TlTe2 (Cmcm) / r²SCAN+rVV10 / cell volume (Z = 4): 435.5 Å³
Ga2K2S2TeSe (Pm) / DFT (PBEsol) / unit cell volume: 250.4 Å³ / number of atoms in the cell: 8
In4K4AsP3 (P1) / hybrid DFT (HSE06) / unit-cell volume: 357.1 Å³ / number of formula units Z: 1
Li3Au4 (Immm) / PET-MAD-S 1.6 (machine-learned potential) / volume of the unit cell (Z = 2): 218.4 Å³
CeMo2P2 (I4/mmm) / DFT (PBE) / unit cell volume: 179.2 Å³ / number of atoms in the cell: 10 / volume per atom: 17.92 Å³
Cu4GeS4 (P2_1/c) / DFT (r2SCAN) / unit cell volume: 1251 Å³ / number of formula units Z: 8
TcReAlO6 (P4_2nm) / DFT (r2SCAN) / unit cell volume: 180.7 Å³ / number of atoms in the cell: 18 / volume per atom: 10.04 Å³
Pb3GaPd2 (Fmm2) / PET-OMAD-S (machine-learned potential) / unit cell volume (24 atoms): 512.4 Å³ / volume per atom: 21.35 Å³